We ran r²SCAN+rVV10 and r²SCAN on AgIn4AlSe8 (space group P-42m) and found that its strongest infrared line is 220 cm-1, its strongest infrared line's intensity is 605 km/mol, its total infrared intensity is 2695 km/mol and its highest polar longitudinal frequency is 370 cm-1. When Te2SO4F6 (space group P2_12_12_1) is calculated with r2SCAN, the strongest infrared line is 1086 cm-1, the strongest infrared line's intensity is 1559 km/mol, the total infrared intensity is 7732 km/mol and the highest polar longitudinal frequency is 1157 cm-1. We ran r²SCAN+U and HSE06 on MnCO3 (space group P2/c) and found that its strongest infrared line is 1405 cm-1, its strongest infrared line's intensity is 1685 km/mol, its total infrared intensity is 4045 km/mol and its highest polar longitudinal frequency is 1609 cm-1. We ran r2SCAN on Li3GaN2 (space group Ia-3) and found that its strongest infrared line is 464 cm-1, its strongest infrared line's intensity is 1583 km/mol, its total infrared intensity is 4099 km/mol and its highest polar longitudinal frequency is 765 cm-1. When orthorhombic Sc2W3O12 is calculated with r2SCAN, the strongest infrared line is 830 cm-1, the strongest infrared line's intensity is 2648 km/mol, the total infrared intensity is 17971 km/mol and the highest polar longitudinal frequency is 1023 cm-1. We ran r2SCAN on NaErSe2 (space group R-3m) and found that its strongest infrared line is 141 cm-1, its strongest infrared line's intensity is 539 km/mol, its total infrared intensity is 868 km/mol and its highest polar longitudinal frequency is 222 cm-1. When BaLaAgSeS2 (space group Cmcm) is calculated with r²SCAN+rVV10 and r²SCAN, the strongest infrared line is 154 cm-1, the strongest infrared line's intensity is 522 km/mol, the total infrared intensity is 1863 km/mol and the highest polar longitudinal frequency is 263 cm-1. When Sr6TeSe2S3 (space group C2/m) is calculated with r²SCAN+rVV10 and r²SCAN, the strongest infrared line is 169 cm-1, the strongest infrared line's intensity is 589 km/mol, the total infrared intensity is 3272 km/mol and the highest polar longitudinal frequency is 264 cm-1. When SrY2O4 (space group Fd-3m) is calculated with r2SCAN, the strongest infrared line is 247 cm-1, the strongest infrared line's intensity is 2079 km/mol, the total infrared intensity is 5290 km/mol and the highest polar longitudinal frequency is 569 cm-1. We ran r²SCAN+rVV10 and r²SCAN on elpasolite Cs2LiYCl6 and found that its strongest infrared line is 214 cm-1, its strongest infrared line's intensity is 1139 km/mol, its total infrared intensity is 2180 km/mol and its highest polar longitudinal frequency is 306 cm-1. When KF·2H2O (space group Pmc2_1) is calculated with r²SCAN+rVV10 and r²SCAN, the strongest infrared line is 3471 cm-1, the strongest infrared line's intensity is 1459 km/mol, the total infrared intensity is 5063 km/mol and the highest polar longitudinal frequency is 3601 cm-1. We ran r2SCAN on LiBiF6 (space group R-3) and found that its strongest infrared line is 320 cm-1, its strongest infrared line's intensity is 472 km/mol, its total infrared intensity is 1750 km/mol and its highest polar longitudinal frequency is 601 cm-1. We ran r2SCAN on rhombohedral LaAlO3 (space group R-3c) and found that its strongest infrared line is 425 cm-1, its strongest infrared line's intensity is 1730 km/mol, its total infrared intensity is 4659 km/mol and its highest polar longitudinal frequency is 729 cm-1. When Sc(NH3)Br3 (space group P-1) is calculated with r²SCAN+rVV10 and r²SCAN, the strongest infrared line is 3405 cm-1, the strongest infrared line's intensity is 632 km/mol, the total infrared intensity is 3059 km/mol and the highest polar longitudinal frequency is 3494 cm-1. When GeO2 (space group Ima2) is calculated with r2SCAN, the strongest infrared line is 852 cm-1, the strongest infrared line's intensity is 465 km/mol, the total infrared intensity is 1740 km/mol and the highest polar longitudinal frequency is 1014 cm-1. When Zn2OSe (space group I-42d) is calculated with r2SCAN, the strongest infrared line is 404 cm-1, the strongest infrared line's intensity is 850 km/mol, the total infrared intensity is 1915 km/mol and the highest polar longitudinal frequency is 497 cm-1. When Cs2MnS2 (space group Ibam) is calculated with r²SCAN+rVV10 and HSE06, the strongest infrared line is 253 cm-1, the strongest infrared line's intensity is 409 km/mol, the total infrared intensity is 993 km/mol and the highest polar longitudinal frequency is 311 cm-1. We ran r2SCAN on SiPN3 (space group P2_1) and found that its strongest infrared line is 1328 cm-1, its strongest infrared line's intensity is 1583 km/mol, its total infrared intensity is 7251 km/mol and its highest polar longitudinal frequency is 1485 cm-1. When GaAl3N4 (space group Pm) is calculated with r2SCAN, the strongest infrared line is 605 cm-1, the strongest infrared line's intensity is 2087 km/mol, the total infrared intensity is 8111 km/mol and the highest polar longitudinal frequency is 884 cm-1. When TiMnRhSi (space group F-43m) is calculated with r2SCAN, the strongest infrared line is 272 cm-1, the strongest infrared line's intensity is 3089 km/mol, the total infrared intensity is 6237 km/mol and the highest polar longitudinal frequency is 399 cm-1. When CrSiF6·4H2O (space group P21/c) is calculated with r²SCAN+U+rVV10 and HSE06, the strongest infrared line is 3507 cm-1, the strongest infrared line's intensity is 2191 km/mol, the total infrared intensity is 13229 km/mol and the highest polar longitudinal frequency is 3636 cm-1. When demicheleite-(Cl) (BiSCl) (space group Pnma) is calculated with r²SCAN+rVV10 and r²SCAN, the strongest infrared line is 71 cm-1, the strongest infrared line's intensity is 493 km/mol, the total infrared intensity is 1107 km/mol and the highest polar longitudinal frequency is 310 cm-1. We ran r²SCAN and HSE06 on Ba2CuZnO4 (space group P4/mmm) and found that its strongest infrared line is 553 cm-1, its strongest infrared line's intensity is 1020 km/mol, its total infrared intensity is 3961 km/mol and its highest polar longitudinal frequency is 814 cm-1. When La2BiO5 (space group C2) is calculated with r2SCAN, the strongest infrared line is 344 cm-1, the strongest infrared line's intensity is 1150 km/mol, the total infrared intensity is 7224 km/mol and the highest polar longitudinal frequency is 591 cm-1. We ran r2SCAN on Li2Ti3O7 (space group P2_1/m) and found that its strongest infrared line is 459 cm-1, its strongest infrared line's intensity is 4603 km/mol, its total infrared intensity is 16665 km/mol and its highest polar longitudinal frequency is 968 cm-1. When CoPS (space group Pca21) is calculated with r2SCAN, the strongest infrared line is 399 cm-1, the strongest infrared line's intensity is 324 km/mol, the total infrared intensity is 1279 km/mol and the highest polar longitudinal frequency is 497 cm-1. When Ag2Cr2SnS6 (space group C2/m) is calculated with r²SCAN and PBEsol+U, the strongest infrared line is 316 cm-1, the strongest infrared line's intensity is 758 km/mol, the total infrared intensity is 2351 km/mol and the highest polar longitudinal frequency is 405 cm-1. We ran r²SCAN+rVV10 and r²SCAN on ZnV2O2F8 (space group P-1) and found that its strongest infrared line is 574 cm-1, its strongest infrared line's intensity is 1471 km/mol, its total infrared intensity is 4569 km/mol and its highest polar longitudinal frequency is 1143 cm-1. When Cr2F5 (space group C2/c) is calculated with r²SCAN+U and HSE06, the strongest infrared line is 571 cm-1, the strongest infrared line's intensity is 866 km/mol, the total infrared intensity is 2388 km/mol and the highest polar longitudinal frequency is 729 cm-1. When LaCoF5 (space group C2/c) is calculated with r²SCAN+U and HSE06, the strongest infrared line is 443 cm-1, the strongest infrared line's intensity is 700 km/mol, the total infrared intensity is 2059 km/mol and the highest polar longitudinal frequency is 591 cm-1. When AgScZrS4 (space group Imma) is calculated with r2SCAN, the strongest infrared line is 152 cm-1, the strongest infrared line's intensity is 1147 km/mol, the total infrared intensity is 4777 km/mol and the highest polar longitudinal frequency is 368 cm-1.